Computed values

Mn3Al2Si3O12 garnet / r²SCAN+U / formation energy -2.90 eV/atom; vs experimental value: formation enthalpy = -5693.6 kJ/mol (spessartine, 298 K)
Mg3ZnSeTe3 (Cm), +1.5% biaxial strain in the (100) plane / r²SCAN / lowest optical phonon at the zone centre (negative if imaginary) 44.11 cm⁻¹
Ti3GeN (Pm-3m) / r²SCAN / bulk modulus 161 GPa
Si2ON2 (disilicon dinitride oxide) (Cmc2_1), Ru-on-Si substitution / HSE06 / emission width at 300 K (hole capture at charge -1) 0.75 eV
silver beryllium chloride AgBeCl3 (P2_1/c) / r²SCAN+rVV10 / electrons per atom (filled shells, Ag 4d) 9.9 / band centre from the valence band top (filled shells, Ag 4d) -1.58 eV / electrons per atom (filled shells, Cl 3p) 5.4 / band centre from the valence band top (filled shells, Cl 3p) -2.87 eV
In4GaN5 (P21) / r²SCAN / formation energy -0.20 eV/atom
Mn-Cu-Zn compound MnCu4Zn15 (P4/mmm) / r²SCAN + spin-orbit coupling / spin magnetisation 0.15 T
Ni-Pd-Au compound Ni2Pd3Au (P4mm) / PBEsol+DMFT at 600 K with a fixed double counting, paramagnetic / paramagnet's gap by DMFT 0.0 eV / mass enhancement by DMFT 2.00 / electronic heat capacity coefficient γ by DMFT, per formula unit 64.8 mJ/(mol K²) / largest instantaneous local moment along one axis by DMFT 1.08 μB / paramagnet's largest lasting local moment along one axis by DMFT 0.50 μB
shandite-type Rh3Tl2S2 / r²SCAN / plasma energy 3.0 eV / root mean square Fermi speed 0.32 ×10⁶ m/s / coupling weighted logarithmic mean phonon energy 12 meV / coupling weighted root mean square phonon energy 16 meV / lambda times mean square phonon energy 180 meV² / phonon energy below which half of lambda lies 10 meV
cesium sodium chromium chloride Cs2NaCrCl6 (Fm-3m) / r²SCAN+U+rVV10 / field gradient Vzz (Cs) 0.00 ×10²¹ V/m² / field gradient Vzz (Na) 0.00 ×10²¹ V/m² / field gradient Vzz (Cr) 0.00 ×10²¹ V/m² / field gradient Vzz (Cl) 12.6 ×10²¹ V/m² / field gradient's asymmetry (Cl) 0.00 / quadrupole coupling size (Cl) 24.8 MHz
Pb2Cu(OH)2Cl3 (I41/acd) / r²SCAN+rVV10 / electrons per atom (filled shells, Pb 6s) 1.9 / band centre from the valence band top (filled shells, Pb 6s) -6.97 eV / electrons per atom (filled shells, Pb 6p) 1.0 / band centre from the valence band top (filled shells, Pb 6p) -4.33 eV / electrons per atom (filled shells, Cu 3d) 9.8 / band centre from the valence band top (filled shells, Cu 3d) -0.79 eV
CuCrSe2 (copper chromium diselenide) (R3m) / HSE06, on the structure from r²SCAN+rVV10 / electronic permittivity in HSE06 10.77
ordered Mg0.8Zn0.2Se (R3m), self-trapped hole (STH) / r²SCAN+rVV10 (remark: no self-trapped carrier was found) / trapping energy 0.00 eV
potassium strontium chromium fluoride KSr2Cr2F11 (I4/mmm) / r²SCAN+U / distance to the next valence band of its spin 0.00 eV
Li4Cr3Ti3Sn2O16 (Cm) / r²SCAN+U / volume 10.4 Å³/atom
C10H6Tl2F4N4 (C2/m) / HSE06+D3(BJ) / mean electron effective mass 1.93 m_e
Pm-3m PbTiO3(100) on P-3m1 ZrSe2(0001) / r²SCAN+rVV10 / work of separation 0.37 J/m² / shortest distance across 3.02 Å / interface dipole 0.09 eV
Ca2NH (calcium nitride hydride) (Fd-3m) / r²SCAN / density 2.48 g/cm³ / energy above competing phases -44 meV/atom / cohesive energy 3.77 eV/atom
ordered Sr0.5Ca0.5Ga2 (P6/mmm) / r²SCAN / calculated band gap 0.00 eV
MgPdBi2 (P3m1) / r²SCAN+rVV10 / volume 25.5 Å³/atom
Ca2PtIn (P4/mmm) / r²SCAN / interband ε2 (3 eV) 4.7 / interband ε2 (5 eV) 3.7
Au8Al2Ge (C2/m) / r²SCAN / elastic constant (C11) 122 GPa / elastic constant (C12) 119 GPa / elastic constant (C13) 110 GPa / elastic constant (C22) 152 GPa / elastic constant (C23) 112 GPa / elastic constant (C33) 129 GPa
CoNi7 (Im-3m) / r²SCAN / density 9.16 g/cm³ / energy above competing phases 102 meV/atom / cohesive energy 4.57 eV/atom / states at Fermi level 0.99 per eV per atom
TlCuPSe3 (P21/c) / r²SCAN shifted to the HSE06 gap + spin-orbit coupling / refractive index at 589 nm (along b) 3.13 / refractive index at 589 nm (at 55° from a) 3.17 / refractive index at 589 nm (at 15° from c) 3.34